## FO2Ta [P2_1/c, No. 14]
r2SCAN+rVV10 results
volume of the conventional unit cell: 196.0 Å³
number of formula units Z: 4

## Ba2LaLuP4Pd4 [C2/m, No. 12]
HISS results
cell volume (24 atoms): 522.2 Å³

## CdIn2Se4 [P-42m]
GGA-PBEsol results
unit cell volume (7 atoms): 198.0 Å³
volume per atom: 28.28 Å³

## Pd4SbTe [Cmc2_1, No. 36]
r²SCAN results
unit cell volume: 472.8 Å³
number of atoms in the cell: 24
volume per atom: 19.70 Å³

## NiCd3O4 [Pmmm]
PET-OMat-S (machine-learned potential) results
cell volume V: 101.3 Å³
number of formula units Z: 1

## Ge3Sn [P3m1, No. 156]
MACE-MPA-0 (machine-learned potential) results
unit cell volume: 105.2 Å³
number of formula units Z: 1

## AgF6FeTl2 [P4/m, No. 83]
r2SCAN+U results
conventional cell volume: 166.1 Å³
number of atoms in the cell: 10

## FMoP [P-6m2, No. 187]
vdW-DF results
volume of the unit cell (Z = 2): 97.92 Å³